When the interface between Yb3Ge5 and GaAs(001) is calculated with r2SCAN with HSE06 band edges (remark: this method failed a lab check: a barrier's change between two contacts on one III–V crystal; this method failed a lab check: a barrier's change between two nitrides or other such compounds on Si or Ge), the n-SBH is 0.214 eV and the p-SBH is 1.01 eV.
We ran DFT (r2SCAN) on CeOsSi (P4/nmm) and found that its fractional change in magnetic moment per fractional change in volume is 1.61 and its bulk modulus (K) is 78.3 GPa.
When BaAuAs2 (Cmcm) is calculated with r2SCAN+rVV10, the barium electric field gradient (V_zz) is 2.44 ×10²¹ V/m², the Ba quadrupolar asymmetry parameter η_Q is 0.25, the magnitude of e²qQ/h at the Ba site is 13.9 MHz and the frequency of the uppermost Ba NQR line is 7.02 MHz.
When Ba3Br2O8Te3 (Pnma) is calculated with r2SCAN shifted to the HSE06 gap, the direct absorption edge (α = 1 μm⁻¹) is 4.67 eV, the computed absorption onset relative to the band gap is 0.17 eV, the direct absorption edge (α = 10 μm⁻¹) is 4.84 eV, the α_dir(589 nm) is 0.00 per μm and the maximum theoretical PV efficiency for a 0.5-micrometer-thick absorber (direct absorption only) is 0.0 %.
When KTl2MoF6 (potassium thallium molybdenum fluoride) (Fm-3m) is calculated with r2SCAN+U, the magnetic moment per atom is 0.30 μB per atom.
When the Cu-Au-Ga compound Cu6AuGa (P-6m2) is calculated with DFT (r2SCAN), the shear modulus G is 48.7 GPa, the E-modulus is 132 GPa, the ν is 0.36, the ρ is 10.6 g cm⁻³, the bulk modulus (K) is 155 GPa and the Ranganathan–Ostoja-Starzewski anisotropy index is 0.26.
When NaLi2CrO4 (sodium lithium chromium oxide) (I-42m) is calculated with DFT (r2SCAN), the magnetic moment per atom is 0.12 μB per atom.
We ran r2SCAN+rVV10 on CdBeTe2 (I-42d) (at 600 K) and found that its κ_L is 2.8 W/m·K, its lattice thermal conductivity κ_l in the absence of isotopic disorder is 2.9 W/m·K, its phonon thermal conductivity for a grain size of 100 nm is 1.6 W/m·K, its lattice contribution to the thermal diffusivity is 2.0 mm²/s, its volumetric heat capacity at constant volume is 1.45 MJ/(m³ K) and its heat-capacity-weighted mean anharmonic linewidth relative to frequency (%) is 2.2.
When Al_i diffusion in CdTe (cadmium telluride) (q = +1) is calculated with RPA+ on HSE06's orbitals (remark: In earlier runs, with structures that HSE06 relaxed itself, its barrier was 0.68 eV, so r2SCAN's may not suit this or the later methods; this method missed its lab check), the E_mig for diffusion in three dimensions is 0.42 eV.
We ran DFT (r2SCAN) on BiGe2Sc6Se3 (C2/m) and found that its reflectance at a wavelength of 450 nm is 40 %, its reflectance at a wavelength of 550 nm is 40 %, its reflectance at a wavelength of 633 nm is 43 % and its reflectance at a wavelength of 650 nm is 44 %.
When ZnSnSeO6 (P312) is calculated with RPA@r2SCAN, the E_f is -1.22 eV atom⁻¹.
When a barium dopant on a cesium site (Ba_Cs) in CsF4Sb (Pbam) (site multiplicity 4, Wyckoff letter h, frac. coords 0.14 0.76 0.5) is calculated with hybrid DFT (HSE06), the charge-state transition level (+/-) referenced to the VBM is 4.36 eV and the charge-state transition level (+/-) under the CBM is 1.48 eV.
We ran r2SCAN+U on Mg2Mn3O8 (magnesium manganese oxide) (R3m) and found that its effective mass of holes in the a–b plane is 8.7 m₀ and its c-axis hole effective mass is 15 m₀.
When YRu2In2C (yttrium ruthenium indium carbide) (P4/mmm) is calculated with SevenNet-0 (machine-learned potential), the single-crystal elastic constant C44 is 25.07 GPa, the isotropic Poisson ratio (VRH) is 0.366, the isotropic aggregate V_P is 4.446 km/s, the S-wave velocity of the polycrystalline material is 2.046 km/s and the elastic Debye temperature θ_D is 261.4 K.
We ran r2SCAN+rVV10 on Si0.51B0.49O1.75 glass (remark: a learned potential made the glass; the cells have voids) and found that its harmonic heat capacity at 100 K is 0.298 J/g·K, its harmonic heat capacity at 150 K is 0.447 J/g·K, its harmonic heat capacity at 200 K is 0.577 J/g·K, its harmonic heat capacity at 250 K is 0.692 J/g·K, its harmonic heat capacity at 300 K is 0.792 J/g·K and its harmonic heat capacity at 400 K is 0.952 J/g·K.
We ran r2SCAN+rVV10 on Na2TcBr6 (sodium technetium bromide) (P2_1/c) and found that its electron effective mass m* is 3.80 m₀.
When Rb2CeYSe4 (rubidium cerium yttrium selenide) (P2/m) is calculated with hybrid DFT (HSE06), the computed band gap E_g is 2.87 eV.
We ran r2SCAN+rVV10 with HSE06 band edges on Mo on Nb's site in LiNbCl6 (R-3) (remark: The perfect crystal gains by a distortion that a defect or a carrier set off in another calculation, so it is probably unstable at 0 K, and these numbers are for the undistorted form) and found that its unpaired-spin count for q = +1 is 0.00, its unpaired-spin count for q = 0 is 1 and its unpaired-spin count for q = -1 is 2.
We ran DFT (r2SCAN) on Y2AlSi (yttrium aluminum silicide) (P2_1/m) and found that its ρ is 4.11 g cm⁻³, its signed distance to the hull of all other phases (positive above) is 5 meV per atom, its crystal binding energy relative to isolated atoms is 4.86 eV atom⁻¹ and its density of states at the Fermi level is 0.35 per eV per atom.
When Mn on Al's site in Cu2Al2Se3S (C2) is calculated with the study of a defect (r2SCAN, along one configuration coordinate), the full width at half height of the defect luminescence band at 300 K is 0.15 eV.
When Hf0.62Zr0.33La0.05O1.98 glass is calculated with r2SCAN+rVV10 (remark: a learned potential made the glass; this method failed its lab check; its conductivities tend to be low), the Allen–Feldman κ at 100 K is 0.430 W/m·K, the Allen–Feldman κ at 150 K is 0.602 W/m·K, the Allen–Feldman κ at 200 K is 0.732 W/m·K, the Allen–Feldman κ at 250 K is 0.825 W/m·K, the Allen–Feldman κ at 400 K is 0.973 W/m·K and the Allen–Feldman κ at 500 K is 1.02 W/m·K.
We ran r2SCAN+DMFT at 600 K on Ni2O3 (nickel oxide) (R-3) (double counting: following, bands: r2scan, kelvin: 600) and found that its proportion of states on the magnetic ions at the poorer edge of the DMFT band gap, defined as 0 if the gap is absent or set by a broad band is 9 %.
When Al17N3O21 (P1) is calculated with DFT (r2SCAN) (remark: signs depend on the cell's orientation), the electro-optic tensor element r12 is 0.01 pm/V, the electro-optic tensor element r41 is -0.01 pm/V, the electro-optic tensor element r21 is -0.01 pm/V, the electro-optic tensor element r63 is 0.00 pm/V and the electro-optic tensor element r32 is 0.00 pm/V.
When SrCa2S3 (strontium calcium sulfide) (P-3m1) (temperature: 600 K) is calculated with DFT (r2SCAN), the median free path of the heat carriers is 12 nm, the median phonon group velocity (heat-carrying modes) is 2.8 km/s and the median heat-carrier lifetime is 4.2 ps.